Simulation summary

## 4M-YSeF, native selenium interstitial
r2SCAN with HSE06 band edges results
charge-state transition level (0/−2) referenced to the VBM: 1.96 eV
charge-state transition level (0/−2) under the CBM: 1.10 eV

## triclinic Ag2 Br8 Hf1 Rb1 in P-1, triclinic
r2SCAN+rVV10 results
DOS at EF: 0.19 per eV per atom

## Ba3Hf2O7 in I4/mmm
r2SCAN results
E_hull: 0.0 meV per atom
cohesive energy of the solid: 6.75 eV/atom
ρ: 7.70 g cm⁻³
formation energy E_f calculated with spin–orbit coupling (SOC): -3.519 eV/atom

## trigonal C4 Hf1 Si1 Ta2 in P3m1, trigonal
r2SCAN results
bulk modulus K: 191 GPa